Computed values

When Ti2Cu3 (#129) is calculated with DFT (LDA), the magnetic moment per formula unit is 0.19 μB.
We ran DFT-r2SCAN on TlBaLaSi3O9 (#2) and found that its magnetic moment per formula unit is 0.00 μB.
When LaMgNiAgIn2 (#63) is calculated with DFT-r2SCAN, the magnetic moment per formula unit is 0.00 μB.
When half-Heusler titanium nickel stannide (#216) is calculated with r²SCAN+rVV10, the magnetic moment per formula unit is 0.00 μB.